| compound | symmetry | case | functional | remark | result | expt. |
|---|---|---|---|---|---|---|
| ScMgGe2 | P4/mmm | - | r²SCAN | - | shear modulus of elasticity 24.5 GPa; elastic modulus (E) 66.4 GPa; lateral contraction ratio ν 0.36; theoretical density 4.84 g/cm3; bulk modulus B 76.1 GPa; universal anisotropy index A^U 1.5 | - |
| KO2 | P2_1/c | - | r²SCAN | - | E_above_hull 0.0 meV/atom; E_coh 3.12 eV per atom; theoretical density 2.34 g/cm3 | KO2 (tetragonal, I4/mmm): density = 2.16 g/cm³ |
| Ca2SnBr6 | P-31m | T = 300 K | r2SCAN+rVV10 | - | κ_L,a 1.2 W/m-K; LTC along the b-axis 1.2 W/m-K; lattice thermal conductivity along [001] 0.40 W/m-K | - |
| RbF2 | I4/mmm | - | r²SCAN | - | n-type DOS effective mass 13 m0; conduction band effective density of states N_c at 300 K 1.2e+21 cm^-3; hole effective mass 12 m0; density of states effective mass of holes 22 m0; effective density of states for holes at T = 300 K 2.6e+21 cm^-3; energy separation to the next valence band of the same spin 0.01 eV | - |
| CuGaTeSe | Cc | holes | HSE06 + SOC | - | Seebeck coefficient (1e+18 cm⁻³ doping, 900 K) 636 μV/K; Seebeck coefficient (1e+19 cm⁻³ doping, 900 K) 439 μV/K; Seebeck coefficient (1e+20 cm⁻³ doping, 900 K) 253 μV/K; Seebeck coefficient (1e+21 cm⁻³ doping, 900 K) 113 μV/K | - |
| CuZrF6 | I4/mmm | - | r2SCAN+U | - | ⟨q_Bader⟩(Cu) 1.54 e; ⟨q_Bader⟩(Zr) 2.91 e; ⟨q_Bader⟩(F) -0.74 e | - |
| α-Al2O3 | - | Si(Al)-H(i) associate | HSE | - | metastable (+1/+2) thermodynamic transition level above the valence band edge 5.67 eV; metastable (+1/+2) thermodynamic transition level below the conduction band edge 2.43 eV; metastable (0/+1) thermodynamic transition level above the valence band edge 4.39 eV; metastable (0/+1) thermodynamic transition level below the conduction band edge 3.71 eV | - |
| zinc-blende SiGe | - | C(Si)-V(Ge) associate, alloy in an ordered configuration | HSE | C_Si–v_Ge(-1) can rearrange into a lower defect; C_Si(0) can rearrange into a lower defect; v_Ge(-1) can rearrange into a lower defect | binding energy E_b (> 0 is attractive) for E_F = E_v + E_g/2 0.36 eV | - |